Computed values

- cesium molybdenum iodide CsMoI4 (R3m, rhombohedral): r2SCAN+rVV10 cell volume (hexagonal axes, Z = 9) 2316 Å³, volume per atom 42.88 Å³
- Tl3AsSe2S (Cm, monoclinic): r2SCAN meta-GGA volume of the unit cell 411.2 Å³, number of formula units Z 2
- hafnium zirconium titanium oxide HfZrTi2O8 (P2, monoclinic): r2SCAN meta-GGA volume of the unit cell 153.3 Å³, number of atoms in the cell 12
- PdNi3Ir4Ge3Si5 (Pm, monoclinic): r2SCAN meta-GGA unit cell volume (Z = 1) 225.2 Å³
- Cd5SeTe4 (Cm, monoclinic): PET-MAD-S 1.6 (machine-learned potential) conventional cell volume 678.3 Å³, number of formula units Z 2
- thallium tantalum sulfide Tl3TaS4 (I-43m, cubic): vdW-DF-cx unit cell volume 441.3 Å³, number of formula units Z 2
- Fe6Si2P (P-62m, hexagonal): r2SCAN meta-GGA unit cell volume (9 atoms) 101.7 Å³, volume per atom 11.30 Å³
- PdRh2Se4 (C2/m): r2SCAN meta-GGA conventional cell volume (14 atoms) 269.9 Å³
- Hg5Se4Te (I-4m2, tetragonal): Stillinger-Weber (force field) unit cell volume 584.0 Å³, number of formula units Z 2
- Tb2Ba3P4S16 (Pbcn, orthorhombic): HSEsol unit cell volume (100 atoms) 2444 Å³, volume per atom 24.44 Å³
- intermetallic NbCo6Al5 (Cmmm, orthorhombic): SevenNet-l3i5 (machine-learned potential) volume of the conventional unit cell (Z = 2) 293.5 Å³
- YTe3 (yttrium tritelluride) (Cmcm, orthorhombic): r2SCAN meta-GGA volume of the unit cell 494.7 Å³, number of atoms in the cell 16, volume per atom 30.92 Å³